First-principles data

Calculations on triclinic Ni1 O10 Te2 V2 [P-1, #2] with PBEsol+DMFT at 600 K, paramagnetic yield a largest instantaneous local moment along one axis by DMFT of 1.88 μB, a paramagnet's largest lasting local moment along one axis by DMFT of 1.82 μB and a gap of the paramagnet by DMFT of 2.08 eV.
Calculations on orthorhombic Ni4 O6 Zn1 [Cmcm, #63] with PBEsol+DMFT at 600 K, paramagnetic yield a largest instantaneous local moment along one axis by DMFT of 1.84 μB, a paramagnet's largest lasting local moment along one axis by DMFT of 1.74 μB and a paramagnet's gap by DMFT of 0.0 eV.
Calculations on cubic In2 Mn2 O7 [Fd-3m, #227] with PBEsol+DMFT at 600 K, paramagnetic yield a largest instantaneous local moment along one axis by DMFT of 3.18 μB, a paramagnet's largest lasting local moment along one axis by DMFT of 2.97 μB and a gap of the paramagnet by DMFT of 2.16 eV.